DFT results

AlIn5N3As3 (No. 8) / DFT-PBE / cell volume V (Z = 2): 496.8 Å³
NaTaN2 (R-3m) / DFT-r2SCAN / unit cell volume (hexagonal axes): 142.7 Å³ / number of atoms in the cell: 12
Al4Ga3P6As (No. 160) / PET-MAD-S 1.6 (machine-learned potential) / conventional cell volume (hexagonal axes): 871.4 Å³ / number of formula units Z: 3
KAl2TaO6 (R-3) / DFT-r2SCAN / unit cell volume (hexagonal axes): 361.6 Å³ / number of formula units Z: 3 / volume per atom: 12.05 Å³